{"compound": "Nb2FeB2", "space_group": "P4/mbm, #127", "method": "DFT-r2SCAN", "net magnetic moment [μB/formula unit]": 0.00}
{"compound": "CsRb2F6", "space_group": "C2/m", "method": "PBE0", "total spin moment [μB per formula unit]": 1.00}